Calculated properties

When the vacancy-Al pair (v_{O}–Al_{Zr}) in monoclinic zirconium oxide in P21/c is calculated with HSE06 (remark: shallow levels aren't counted), the maximum stable charge is 2 e and the most negative stable charge state is -1 e.
When the S-S pair (S_{C}–S_{C}) in 4H-carborundum in P63mc is calculated with HSE06 (remark: S_C–S_C(+4) may not be converged; shallow levels aren't counted), the maximum stable charge is 4 e.
We ran HSE06 on the F interstitial (F_{i}) in germanium (remark: shallow levels aren't counted) and found that its maximum stable charge is 1 e and its most negative stable charge state is -1 e.
We ran HSE06 on O on P's site next to S on P's site in zinc-blende GaP in F-43m (remark: shallow levels aren't counted) and found that its maximum stable charge is 2 e.
When the vacancy-Ca pair (v_{Ga}–Ca_{Ga}) in monoclinic gallia is calculated with HSE06 (remark: Ca_Ga–v_Ga(+3) can rearrange into a lower defect; the host may rearrange around Ca_Ga–v_Ga(+3); Ca_Ga–v_Ga can rearrange into a lower defect; shallow levels aren't counted), the maximum stable charge is 3 e.
When the Si-Mg pair (Si_{B}–Mg_{B}) in boron nitride in F-43m is calculated with HSE06 (remark: shallow levels aren't counted), the maximum stable charge is 1 e and the most negative stable charge state is 0 e.
When the H-vacancy pair (H_{i}–v_{Y}) in C-type yttrium(III) oxide is calculated with HSE06 (remark: the host may rearrange around v_Y–H_i(+2); shallow levels aren't counted), the maximum stable charge is 2 e.
When the N-Li pair (N_{Se}–Li_{Zn}) in zinc(II) selenide is calculated with HSE06 (remark: the host may rearrange around Li_Zn–N_Se(+1); shallow levels aren't counted), the maximum stable charge is 1 e.
We ran HSE06 on the Mg-Al pair (Mg_{In}–Al_{In}) in bixbyite indium sesquioxide in Ia-3 (remark: the host may rearrange around Al_In–Mg_In(+2); shallow levels aren't counted) and found that its maximum stable charge is 2 e.